{"compound": "trigonal GaCuO2", "space_group": "#156", "method": "DFT-PBE", "magnetic moment [μB/formula unit]": 0.19}
{"compound": "Pb2Tb2O7", "space_group": "Fd-3m", "method": "DFT-r2SCAN", "remark": "4f moments left out", "magnetic moment [μB per formula unit]": 0.00}
{"compound": "trigonal Na8SiS6O24", "space_group": "#147", "method": "r²SCAN+rVV10", "magnetic moment [μB per formula unit]": 0.00}
{"compound": "monoclinic MgP4", "space_group": "#14", "method": "DFT-r2SCAN", "magnetic moment [μB/formula unit]": 0.00}
{"compound": "monoclinic RuLaBa2O6", "space_group": "#12", "method": "vdW-DF-cx", "remark": "other calculations of this phase find no net moment", "total magnetic moment [μB per formula unit]": 3.0}
{"compound": "rhombohedral Np3LaRb4Se8", "space_group": "#166", "method": "r²SCAN+rVV10", "net magnetisation per formula unit [Bohr magnetons]": 12.0}
{"compound": "spinel Cr2ZnS4", "space_group": "#227", "method": "optB88-vdW", "magnetic moment [μB per formula unit]": 6.00}
{"compound": "Sc4SiTe", "space_group": "C2/c", "method": "DFT-r2SCAN", "magnetic moment [μB/formula unit]": 0.00}